Computed values

formula, space group, system, functional, remark, result
LuCo2Ge2, I4/mmm, uniaxial strain ε = -3% along [001], hybrid DFT (HSE06), -, average DOS within approximately ±0.2 eV of the Fermi level 0.225 states/eV per atom; strain energy per atom 9.474 meV atom⁻¹; uniaxial stress (tension positive) -6.866 GPa
CaAuSb, P63mc, -, rSCAN, -, average DOS within approximately ±0.2 eV of the Fermi level 0.047 states/eV per atom
Y2Fe4SnSi3, Amm2, -, DFT (r2SCAN), -, average DOS within approximately ±0.2 eV of the Fermi level 0.415 states/eV per atom; spin polarization around the Fermi energy -19.93 %; maximum site-projected spin moment 2.670 Bohr magnetons
Ta3Nb3Pt2, R32, -, LAK, "doubtful: the average over energy may be far from the value at the Fermi level itself, and can even change the other way", average DOS within approximately ±0.2 eV of the Fermi level 1.012 states/eV per atom
Sc2Ru3Ga, Cmmm, -, hybrid DFT (HSE06), -, average DOS within approximately ±0.2 eV of the Fermi level 0.527 states/eV per atom; GH 75.17 GPa; E_VRH 197.1 GPa; Poisson's ratio νH in the Hill approximation 0.311; polycrystalline P-wave velocity 5.695 km/s; shear sound speed (polycrystalline) 2.984 km/s
ZnRhTe, F-43m, (110) in-plane biaxial strain of -1.2%, DFT (r2SCAN), -, average DOS within approximately ±0.2 eV of the Fermi level 0.442 states/eV per atom; average electron speed at the Fermi level 6.519 10⁵ m/s; strain energy per atom 2.135 meV atom⁻¹; mean in-plane stress σ∥ (positive = tensile) -1.483 GPa
SrCd5Bi4, P-3m1, -, mTASK, -, average DOS within approximately ±0.2 eV of the Fermi level 0.193 states/eV per atom
NbAu3Ni, C2/c, -, DFT (r2SCAN), -, average DOS within approximately ±0.2 eV of the Fermi level 0.482 states/eV per atom
Ti3Mn2Fe, P4/mmm, "+3% (001) biaxial strain, out-of-plane dimension fixed", DFT (r2SCAN), doubtful, average DOS within approximately ±0.2 eV of the Fermi level 1.040 states/eV per atom; spin polarization around the Fermi energy -39.06 %; maximum site-projected spin moment 2.724 Bohr magnetons; strain energy per atom 13.14 meV atom⁻¹; mean in-plane stress σ∥ (positive = tensile) 3.104 GPa
Y2NiIn (110) surface, P4/mmm, thickness t = 7.2 Å, DFT (r2SCAN), -, average DOS within approximately ±0.2 eV of the Fermi level 0.839 states/eV per atom
LaAu2ZnAl2, P-3m1, lattice parameters set to LaAu2ZnGa2 values, hybrid DFT (HSE06), -, average DOS within approximately ±0.2 eV of the Fermi level 0.404 states/eV per atom
TaRuRhGa (100) surface, I-4m2, thickness t = 6.2 Å, DFT (r2SCAN), -, average DOS within approximately ±0.2 eV of the Fermi level 0.870 states/eV per atom
LaNiAs2, P4/nmm, +1% biaxial strain in the (001) plane, DFT (r2SCAN), -, average DOS within approximately ±0.2 eV of the Fermi level 0.714 states/eV per atom; strain energy per atom 0.695 meV atom⁻¹; mean in-plane stress σ∥ (positive = tensile) 0.423 GPa
Sc5IrIn4, P4/mmm, "+1% (001) biaxial strain, out-of-plane dimension fixed", SCAN+rVV10, -, average DOS within approximately ±0.2 eV of the Fermi level 0.743 states/eV per atom
PdF3, R-3c, +3.6% biaxial strain in the (10-10) plane, LAK, -, average DOS within approximately ±0.2 eV of the Fermi level 0.504 states/eV per atom
ZrMo2SiC4, P3m1, -, optB86b-vdW, -, average DOS within approximately ±0.2 eV of the Fermi level 0.344 states/eV per atom
Sr2NiO3Cl, -, "(100) film, about 8 Å thick", DFT (PBEsol), -, average DOS within approximately ±0.2 eV of the Fermi level 0.291 states/eV per atom; spin polarization around the Fermi energy 19.16 %; maximum site-projected spin moment 0.793 Bohr magnetons
Ti5Cr, Cmmm, -, SG4, -, average DOS within approximately ±0.2 eV of the Fermi level 1.285 states/eV per atom
Hf2Cu2SnSiAs2, P-4m2, -, DFT (r2SCAN), -, average DOS within approximately ±0.2 eV of the Fermi level 0.146 states/eV per atom; GH 69.82 GPa; E_VRH 176.7 GPa; second-order elastic constant C11 235.1 GPa; second-order elastic constant C12 85.73 GPa; second-order elastic constant C13 80.86 GPa
Ir2PdSi2, P4/mbm, lattice parameters set to Co2PdSi2 values, DFT (PBEsol), -, average DOS within approximately ±0.2 eV of the Fermi level 0.273 states/eV per atom
MgMoRh2, P4/mmm, -, DFT (r2SCAN), -, average DOS within approximately ±0.2 eV of the Fermi level 0.668 states/eV per atom; GH 96.90 GPa; E_VRH 246.1 GPa; second-order elastic constant C11 351.7 GPa; second-order elastic constant C12 88.17 GPa; second-order elastic constant C13 132.4 GPa
HfTaSeTe3, Pm, "+2% biaxial strain in the (001) plane, other dimensions held", DFT (r2SCAN), -, average DOS within approximately ±0.2 eV of the Fermi level 0.456 states/eV per atom
Pd7In, I4/mmm, -3% uniaxial strain along [001], WC, -, average DOS within approximately ±0.2 eV of the Fermi level 1.279 states/eV per atom
AgPt, P4/nmm, -, DFT-LDA, -, average DOS within approximately ±0.2 eV of the Fermi level 0.839 states/eV per atom; average electron speed at the Fermi level 4.204 10⁵ m/s
Sc2Cd, P63/mmc, -, r²SCAN-L, -, average DOS within approximately ±0.2 eV of the Fermi level 0.739 states/eV per atom
RuPtZnAl, F-43m, -, DFT (PBEsol), -, average DOS within approximately ±0.2 eV of the Fermi level 0.296 states/eV per atom; average electron speed at the Fermi level 7.724 10⁵ m/s; GH 104.8 GPa; E_VRH 270.6 GPa; second-order elastic constant C11 327.6 GPa; second-order elastic constant C12 159.9 GPa
PtAu3, C2/m, (001) in-plane biaxial strain of -2.4%, r²SCAN+SOC, -, average DOS within approximately ±0.2 eV of the Fermi level 0.402 states/eV per atom; average electron speed at the Fermi level 7.502 10⁵ m/s
Y5GeTe4, I4/m, "(001) surface, 9.0 Å film", HSEsol, -, average DOS within approximately ±0.2 eV of the Fermi level 0.384 states/eV per atom
Pt5Cu4, I4/mmm, -, DFT (PBEsol), -, average DOS within approximately ±0.2 eV of the Fermi level 0.942 states/eV per atom; GH 66.46 GPa; E_VRH 182.0 GPa; second-order elastic constant C11 363.5 GPa; second-order elastic constant C12 150.2 GPa; second-order elastic constant C13 198.5 GPa
In2Au4SbBi, Fmmm, -, DFT (PBEsol), doubtful, average DOS within approximately ±0.2 eV of the Fermi level 0.461 states/eV per atom
Sc3Zn4Al2, C2/m, -, DFT (r2SCAN), -, average DOS within approximately ±0.2 eV of the Fermi level 0.618 states/eV per atom
RbCs2Bi, Fm-3m, -, LDA (VWN)+SOC, -, average DOS within approximately ±0.2 eV of the Fermi level 0.277 states/eV per atom; average electron speed at the Fermi level 1.906 10⁵ m/s